Simulation summary

compound  space group  case  method  remark  result
Cu<sub>2</sub>CdSiTeS<sub>3</sub>  Cm, #8  -  r2SCAN+rVV10  -  magnetic moment per atom 0.00 Bohr magnetons per atom
Sn<sub>7</sub>SiC<sub>4</sub>  P3m1, #156  -  r²SCAN  -  mean atomic volume 21.9 Å^3/atom
CuIn<sub>31</sub>O<sub>32</sub>  I4mm, #107  -  r²SCAN  -  B<sub>0</sub> 88 GPa
Hf3TiN4  Cmmm  double counting: following, bands: pbesol, kelvin: 600  PBEsol+DMFT at 600 K  -  DMFT magnetic-ion character of the band-edge states (lesser of the two edge values, 0 if there is no gap or a broad band defines it) 0.00 %
YSbS<sub>3</sub>  P2<sub>1</sub>/m, #11  V<sub>S</sub>, 2e site at (0.46, 0.25, 0.33), most favorable growth conditions for the defect  r2SCAN+rVV10 with HSE06 band edges  further charges may be stable  defect formation energy of the +2 charge state for E<sub>F</sub> at the valence band edge -0.32 eV; defect formation energy of the +1 charge state for E<sub>F</sub> at the valence band edge 0.62 eV; defect formation energy of the 0 charge state for E<sub>F</sub> at the valence band edge 1.16 eV; defect formation energy of the -1 charge state for E<sub>F</sub> at the valence band edge 2.38 eV; defect formation energy of the -2 charge state for E<sub>F</sub> at the valence band edge 3.54 eV
Cs5Am2S4AtCl8  Immm  -  r2SCAN+rVV10  -  mean atomic volume 33.9 Å^3/atom
TaAlSi  Fdd2, #43  -  r²SCAN  -  ε′(633 nm) 11; imaginary part of the dielectric function at 633 nm 22
Sr<sub>6</sub>Bi<sub>2</sub>Al<sub>12</sub>O<sub>27</sub>  R3, #146  -  r²SCAN  -  elastic tensor component C<sub>11</sub> 157 GPa; elastic tensor component C<sub>12</sub> 54.8 GPa; elastic tensor component C<sub>13</sub> 59.6 GPa; elastic tensor component C<sub>33</sub> 146 GPa; elastic tensor component C<sub>44</sub> 54.1 GPa; elastic tensor component C<sub>14</sub> 4.4 GPa
tetragonal MoB  -  -  r²SCAN  -  vibrational Helmholtz free energy at 50 K 73 meV per atom; vibrational Helmholtz free energy at 100 K 72 meV per atom; vibrational Helmholtz free energy at 200 K 66 meV per atom; vibrational Helmholtz free energy at 298 K 53 meV per atom; vibrational Helmholtz free energy at 600 K -23 meV per atom; vibrational Helmholtz free energy at 1000 K -178 meV per atom
Ta<sub>1.5</sub>Cr<sub>0.5</sub>AlC  P6<sub>3</sub>/mmc, #194  random solid solution  r²SCAN  -  E<sub>mix</sub> 39.2 meV per atom; Ω (regular solution model) 0.418 eV per shared site; theoretical density 10.14 g/cm3; excess volume relative to Vegard's law 2.3 %
Fe<sub>2</sub>Co<sub>3</sub>Ga  P-3m1, #164  -  r²SCAN  -  G 112 GPa; Young's modulus (Y) 286 GPa
Sc<sub>5</sub>Ir<sub>2</sub>Au<sub>2</sub>  Cmce, #64  -  r²SCAN  -  g(E<sub>F</sub>) 0.67 per eV per atom